Computed values

formula, symmetry, functional, result
Ag2GaInO4, P-3m1, r²SCAN, volume per atom 13 Å³ per atom
FeO3Tl, Pnma, r²SCAN+U, maximum local moment m_max 3.96 μB; saturation magnetic polarisation J_s 0.00 T; E(lowest non-FM order) − E(FM) -189 meV per magnetic atom
lithium bismuthide, P6_3/mmc, GAM, volume per atom 23 Å³ per atom
Ag2La2Ni, C2/m, r²SCAN, heat of formation -0.3 eV atom⁻¹
AgGaHfPd, F-43m, vdW-DF2, softest optical mode frequency at q = 0 (negative if unstable) 91.38 cm^-1
orthorhombic ScAlN2(010) [wurtzite (10-10)]/hexagonal Ba4Ta2O9(10-10) junction, -, r²SCAN+rVV10, separation work 0.850 J m-2; minimum interfacial distance 2.06 Å; interface dipole potential 0.811 eV
SeTe, P2_12_12_1, r²SCAN+rVV10, elastic constant C44 6.3 GPa; elastic constant C55 6.2 GPa; elastic constant C66 1.6 GPa
AgCrIn8, R-3m, r²SCAN, density ρ 6.44 g/cc; energy relative to competing phases 187 meV per atom; crystal binding energy relative to isolated atoms 2.39 eV atom⁻¹; N(E_F) 0.35 per eV per atom
NbSeTe, P3m1, r²SCAN+rVV10, "ħω_p (intraband, unscreened) 3.74 eV; smallest eigenvalue of the unscreened plasma frequency tensor 2.32 eV; position of the lowest plasmon resonance 19.38 eV; percentage of solar radiation absorbed by an opaque slab 56 %; luminous transmittance of a 10 nm thick film 52 %; spectral width of the hyperbolic regime 0.00 eV"
FrBeF3, Pnma, r²SCAN shifted to the HSE06 gap+SOC, direct absorption onset at α = 1 μm⁻¹ 8.28 eV; calculated absorption onset relative to the band gap 0.18 eV; direct absorption onset at α = 10 μm⁻¹ 9.09 eV; α_dir(589 nm) 0.00 per μm; ideal solar cell efficiency for a 0.5 μm thick absorber with direct absorption only 0.0 %
Ba2CuF14Mn2, C2/c, r²SCAN+U, m_e* (DOS) 5.6 m0; N_C (300 K) 3.3e+20 per cm³; energy offset of the next same-spin conduction band 0.00 eV; separation between E_c↑ and E_c↓ 1.05 eV; effective hole mass for density of states calculations 20 m0; effective density of states for holes at room temperature 2.2e+21 per cm³
As2BaCaCu2, P-3m1, GGA-PBEsol, density of electronic states g(E) within roughly 0.2 eV on either side of the Fermi level 0.149 states/eV per atom
Br2Cl3Pu2, C2/m, r²SCAN+rVV10 shifted to the HSE06 gap, refractive index at 589 nm at 52° to the c axis 1.81; n(589 nm) at 31° from the a axis 2.28; refractive index along the b axis at 589 nm 2.30
Ba3Bi2Te2S4, R-3m, r²SCAN+rVV10, m_e* in the ab plane 0.19 m0; electron m* (∥ c) 5.7 m0
CIPS (CuInP2S6), Cc, r²SCAN+rVV10 and r²SCAN, wavenumber of the most intense Raman band 243 cm^-1; % of total integrated Raman intensity in the dominant peak 18; scattering efficiency of the strongest Raman line 1600 ×10⁻⁹ per cm per sr; combined scattering efficiency of all Raman-active modes 9000 ×10⁻⁹ per cm per sr; directionally averaged high-frequency permittivity 6.43
AgIn3Zr12, P4/mmm, r²SCAN, ⟨V_Bader⟩(Zr) 20.0 Å3; ⟨V_Bader⟩(Ag) 26.8 Å3; ⟨V_Bader⟩(In) 28.5 Å3